First-principles data

| Formula | Symmetry | Theory | Remark | E_mix (ref. AgZn2AlSe4 and AgZn2GaSe4, both I-42m) [meV atom⁻¹] |
|---|---|---|---|---|
| Ag2Zn4AlGaSe8 | Amm2 | r2SCAN+D3(BJ) | doubtful: it includes the strain energy of another functional's geometry | 0.135 |